Compound & Symmetry & Case & Theory & Result & lab value \\
\hline
Ge incorporated into Al40Ga6In2N48 & - & - & HSE (32% exact exchange) with Kumagai-Oba charge correction & depth of the (+/−) charge transition level 0.507 eV; correlation energy U of the defect center -0.810 eV; optical ionization energy 2.28 eV & - \\
ordered In0.5Ga0.5Se & - & two-dimensional structure, 180°-twisted bilayer, Se-on-Se stacking & PBE+D3(BJ) & interlayer binding energy Eb of the two sheets 0.198 J/m² & - \\
Ni4EuB & P6/mmm, hexagonal & - & DFT (r2SCAN) & magnetization M 1.10 μB per atom & - \\
Nb3ZrN4 & P-6m2 & - & SevenNet-0 (machine-learned potential) & B0 305 GPa & - \\
GaBPSb & P3m1, trigonal & - & PBEsol+D3(BJ) & reciprocal of the direction-averaged inverse hole effective mass 0.236 m_0 & - \\
BiSbTe3 & R3m, rhombohedral & - & derived from perturbation theory for the dielectric response (r²SCAN) & maximum refractive index n over all polarization directions 5.83; mean Born dynamical charge on Bi 6.26 e & - \\
InBiSe2 & R-3m, rhombohedral & - & DFT (r2SCAN) & magnetization M 0.00 μB per atom & - \\
MoLi5As3 & C2/m, monoclinic & - & DFT (r2SCAN) & formation enthalpy -0.64 eV atom⁻¹ & - \\
SnSiO4 & Cmmm & - & PBEsol on HSE06 bands + SOC & orientation-averaged electron mobility at room temperature 307.6 cm²/(V s) & - \\
α-manganese(II) molybdate & C2/m, monoclinic & - & DFT (r2SCAN) & magnetization M 0.00 μB per atom & - \\
TaVC2 & R-3m, rhombohedral & +0.5% biaxial strain parallel to (0001) & PET-MAD-S 1.6 (machine-learned potential) & ΔE vs. the undeformed cell 0.633 meV per atom; ⟨σ∥⟩ (tension positive) 2.075 GPa & - \\
orthorhombic strontium zirconium trioxide & Pnma, orthorhombic & - & G0W0@r²SCAN (with r²SCAN's spin-orbit coupling added) & calculated lowest direct energy gap at the G0W0 level including spin–orbit interaction 5.96 eV; calculated energy difference between the lowest direct and fundamental quasiparticle gaps (G₀W₀ including spin–orbit coupling) 0.03 eV & - \\
TiMoN & P3m1 & - & DFT (r2SCAN) & B0 247 GPa & - \\
TlPd5P & P4/mmm, tetragonal & - & phonons alone in PBEsol, at 300 K & electron λ_mfp(300 K) 28.4 nm & - \\
LuRb3Ge3O9 & P1, triclinic & - & DFT (r2SCAN) & low-frequency dielectric constant 9.3 & - \\
ScYGaN3 & P3m1 & - & DFT (PBEsol) & frequency of the lowest Γ-point optical mode (negative values denote imaginary frequencies) 93.54 1/cm; average high-frequency dielectric constant 9.818; average linear thermal expansion coefficient at room temperature 10.69 ×10⁻⁶ K⁻¹; linear thermal expansivity normal to the c-axis at room temperature 10.45 ×10⁻⁶ K⁻¹; linear thermal expansion coefficient parallel to the c axis at room temperature 11.15 ×10⁻⁶ K⁻¹; mean Gruneisen parameter ⟨γ⟩ (300 K) 2.180 & - \\
RhSc3FeAg3O9 & Pmm2, orthorhombic & - & r²SCAN+U & V/N 12.9 Å3/atom & - \\
Mg2PrP2 & P-3m1, trigonal & - & DFT (r2SCAN) & calculated density 3.83 g cm⁻³; formation energy with respect to competing phases 1 meV per atom; electronic density of states at the Fermi level N(EF) 0.29 per eV per atom & - \\
U3O8 & C2/m & - & r²SCAN+U & shear elastic modulus 35 GPa; E 94 GPa & U3O8 (Amm2): Young's modulus = 172.2 GPa (293 K) \\
thiospinel Rh2FeS4 & - & - & DFT (r2SCAN) & V/N 17.2 Å3/atom & - \\
ferric potassium sulfate (KFe(SO4)2) & C2/m, monoclinic & - & r²SCAN+U & largest atom-resolved magnetic moment 4.04 μ_B; magnetization 0.00 T; energy advantage of parallel spin alignment over the best alternative arrangement -10 meV per magnetic atom & - \\
Pd2Hf3 & I4/mmm, tetragonal & - & DFT (r2SCAN) & calculated density 13.12 g cm⁻³; formation energy with respect to competing phases 51 meV per atom; atomisation energy per atom 5.99 eV atom⁻¹; electronic density of states at the Fermi level N(EF) 0.96 per eV per atom & - \\
MgPdTe & F-43m & - & DFT (r2SCAN) & V/N 21.4 Å3/atom & - \\
magnesium antimonate (MgSb2O6) & P-31m, trigonal & - & DFT (r2SCAN) & conduction-band effective mass 0.34 m_0 & - \\